First-principles data

compound  symmetry  method  result
Sc4NiZn2Ga  R-3m  DFT-r2SCAN  energy above hull (E_hull) 20 meV per atom; cohesive energy (E_coh) 3.81 eV per atom; density of states at the Fermi level 0.58 per eV per atom; unrenormalized Sommerfeld coefficient γ_0 10.96 mJ/(mol K²); mass density 5.14 g/cc
WRuCoSi3  Pmm2, #25  PBEsol+DMFT  Sommerfeld coefficient γ 6.402 mJ/(mol K²)
Co3AlSi5  C2/c  DFT-r2SCAN  energy above hull (E_hull) 32 meV per atom; cohesive energy (E_coh) 4.95 eV per atom; density of states at the Fermi level 0.43 per eV per atom; unrenormalized Sommerfeld coefficient γ_0 9.18 mJ/(mol K²); mass density 4.94 g/cc
Ca2Zn5Ga  Cmcm, #63  DFT-r2SCAN  energy above hull (E_hull) 34 meV per atom; cohesive energy (E_coh) 2.12 eV per atom; density of states at the Fermi level 0.48 per eV per atom; unrenormalized Sommerfeld coefficient γ_0 9.12 mJ/(mol K²); mass density 5.09 g/cc